DFT results

We ran HSE06 on KLi4Pd3F12 in Im-3 and found that its highest Pd on-site moment magnitude within atom-centered spheres is 0.21 Bohr magnetons.

We ran HSE06 on CsCdMoF6 in Imma and found that its highest Mo on-site moment magnitude within atom-centered spheres is 1.73 Bohr magnetons.

We ran HSE06 on Co2P2O7 in C2/c and found that its highest Co on-site moment magnitude within atom-centered spheres is 2.60 Bohr magnetons.

When triclinic RuCaO₄ in No. 2 is calculated with HSE06, the highest Ru on-site moment magnitude within atom-centered spheres is 0.84 Bohr magnetons and the highest O on-site moment magnitude within atom-centered spheres is 0.28 Bohr magnetons.

We ran HSE06 on monoclinic FeCaBaF₇ in No. 13 and found that its highest Fe on-site moment magnitude within atom-centered spheres is 4.05 Bohr magnetons and its highest F on-site moment magnitude within atom-centered spheres is 0.12 Bohr magnetons.

When monoclinic FeLi₂O₂ in No. 12 is calculated with HSE06, the highest Fe on-site moment magnitude within atom-centered spheres is 3.38 Bohr magnetons and the highest O on-site moment magnitude within atom-centered spheres is 0.12 Bohr magnetons.

We ran HSE06 on tetragonal Ga₂AgS₄ in No. 111 and found that its highest S on-site moment magnitude within atom-centered spheres is 0.15 Bohr magnetons and its highest Ag on-site moment magnitude within atom-centered spheres is 0.12 Bohr magnetons.

When triclinic C₁₈H₁₆CuNa₂O₁₆ in No. 2 is calculated with HSE06, the highest Cu on-site moment magnitude within atom-centered spheres is 0.74 Bohr magnetons.

We ran HSE06 on monoclinic Pd₂CuNa₂O₆ in No. 12 and found that its highest Cu on-site moment magnitude within atom-centered spheres is 0.76 Bohr magnetons.

When trigonal UCs₂F₆ in No. 164 is calculated with HSE06, the highest U on-site moment magnitude within atom-centered spheres is 1.66 Bohr magnetons.

We ran HSE06 on monoclinic MoWMg₂O₆ in No. 14 and found that its highest Mo on-site moment magnitude within atom-centered spheres is 1.70 Bohr magnetons and its highest W on-site moment magnitude within atom-centered spheres is 0.49 Bohr magnetons.

We ran HSE06 on rhombohedral BiHo₆O₁₂ in No. 148 (remark: 4f moments left out) and found that its highest O on-site moment magnitude within atom-centered spheres is 0.17 Bohr magnetons.

We ran HSE06 on rhombohedral NiAg₆F₈ in No. 148 and found that its highest Ni on-site moment magnitude within atom-centered spheres is 1.75 Bohr magnetons.

We ran HSE06 on orthorhombic Mo₃Fe₂O₁₂ and found that its highest Fe on-site moment magnitude within atom-centered spheres is 4.07 Bohr magnetons. In the lab, Mo3Fe2O12 (monoclinic, P21/c) shows an ordered moment of 4.34 μB (for Fe, 2 K, average over the Fe sites, powder neutron diffraction).

We ran HSE06 on tetragonal MgCuSi₄O₁₀ in No. 130 and found that its highest Cu on-site moment magnitude within atom-centered spheres is 0.77 Bohr magnetons.

When tetragonal HfMnLi₂O₄ in No. 119 is calculated with HSE06, the highest Mn on-site moment magnitude within atom-centered spheres is 4.16 Bohr magnetons.

We ran HSE06 on trigonal Pb₂AgRb₃F₉ in No. 164 and found that its highest Ag on-site moment magnitude within atom-centered spheres is 0.31 Bohr magnetons.

When monoclinic URbOSe₂ in No. 11 is calculated with HSE06, the highest U on-site moment magnitude within atom-centered spheres is 0.82 Bohr magnetons.

When LiCeSbO in P4/nmm is calculated with HSE06, the highest Ce on-site moment magnitude within atom-centered spheres is 0.82 Bohr magnetons.

We ran HSE06 on tetragonal Ni₂K₃Cl₇ in No. 139 and found that its highest Ni on-site moment magnitude within atom-centered spheres is 1.66 Bohr magnetons.

When tetragonal CrGeMoO₆ in No. 102 is calculated with HSE06, the highest Cr on-site moment magnitude within atom-centered spheres is 2.43 Bohr magnetons and the highest Mo on-site moment magnitude within atom-centered spheres is 0.56 Bohr magnetons.

We ran HSE06 on orthorhombic NiPd(NH₃)₄(C₂O₄)₂·4H₂O in No. 23 and found that its highest Ni on-site moment magnitude within atom-centered spheres is 1.73 Bohr magnetons.

We ran HSE06 on KIn2TiBr6 in P-1 and found that its highest Ti on-site moment magnitude within atom-centered spheres is 0.86 Bohr magnetons.

We ran HSE06 on tetragonal Zn₃CuRb₄F₁₂ in No. 139 and found that its highest Cu on-site moment magnitude within atom-centered spheres is 0.83 Bohr magnetons.